DFT results

cubic TiV₂O₄ [Fd3̄m] by r2SCAN+U+rVV10 -> cell volume V 613.8 Å³, number of atoms in the cell 56
Cs2SnPbBr6 [P4/m] by HSE -> cell volume V 405.1 Å³, number of atoms in the cell 10, volume per atom 40.51 Å³